Calculations on Hg3SeTe2 [P3m1, #156] with PET-OMat-S (machine-learned potential) yield a unit cell volume of 209.3 Å³ and a number of atoms in the cell of 6. Calculations on Cs2CaF4 [I4/mmm, #139] with r2SCAN+SOC yield a volume of the unit cell (Z = 2) of 299.7 Å³. Calculations on ScTaN2O [Pmc21, #26] with AM05 yield a unit cell volume (Z = 2) of 119.1 Å³. With HSEsol, we obtain for BaPd2Ga [R-3m, #166] a unit cell volume (hexagonal axes) of 275.2 Å³ and a number of atoms in the cell of 12. With r2SCAN, we obtain for BiRuO3 [R3c] a conventional cell volume (hexagonal axes, 30 atoms) of 364.2 Å³. With MACE-MPA-0 (machine-learned potential), we obtain for LiIn [R-3m, #166] a conventional cell volume (hexagonal axes) of 130.3 Å³ and a number of atoms in the cell of 6. With PET-OMat-S (machine-learned potential), we obtain for AuAlAsBr [Cc, #9] a unit cell volume of 486.3 Å³ and a number of formula units Z of 4. With HSE06, we obtain for calcium carbonate [Imm2, #44] a unit cell volume of 120.6 Å³ and a number of atoms in the cell of 10.